Simulation summary

* NiTi2B2 [Cmmm, #65]: r2SCAN unit cell volume (10 atoms) 104.6 Å³, volume per atom 10.46 Å³
* 2H-TaS2 [P6_3/mmc, #194]: LDA volume of the unit cell 110.3 Å³, number of atoms in the cell 6, volume per atom 18.38 Å³
* SnMgBaSe4 [I-4, #82]: r2SCAN+rVV10 unit-cell volume 433.0 Å³, number of formula units Z 2
* Ga2BaGeTe5 [P-1, #2]: r2SCAN+rVV10 cell volume V 2481 Å³, number of formula units Z 8
* LuMgNS [P4/mmm, #123]: LDA unit cell volume 59.27 Å³, number of formula units Z 1
* CsCl-type TiCo: r2SCAN unit cell volume (Z = 1) 26.68 Å³, volume per atom 13.34 Å³
* Nb4PbCaBa2O12 [I4/mmm, #139]: PBEsol cell volume (40 atoms) 528.2 Å³
* ZnLaSiSb [Pmmn, #59]: r2SCAN+rVV10 unit cell volume (Z = 4) 378.6 Å³
* Al3GaN3P [Amm2, #38]: PBEsol cell volume (Z = 2) 203.9 Å³
* SrLi2I4 [C2/m, #12]: PBEsol unit cell volume 526.9 Å³, number of atoms in the cell 14, volume per atom 37.63 Å³
* TeOSe [P2_1/m, #11]: HSE06+D3 unit cell volume 128.5 Å³, number of atoms in the cell 6, volume per atom 21.41 Å³
* PdCo9Fe2 [P3m1, #156]: PBEsol unit cell volume (Z = 1) 131.2 Å³
* SnGe [F-43m]: GFN1-xTB (tight binding) cell volume V 226.3 Å³, number of formula units Z 4, volume per atom 28.28 Å³
* PdK2Br2F2 [Cmmm, #65]: r2SCAN cell volume V 337.4 Å³, number of formula units Z 2, volume per atom 24.10 Å³
* Zn2RhSc3 [Cmmm, #65]: r2SCAN cell volume 213.5 Å³, number of formula units Z 2, volume per atom 17.79 Å³
* antiperovskite InMn3N [Pm-3m, #221]: LDA volume of the unit cell 54.64 Å³, number of atoms in the cell 5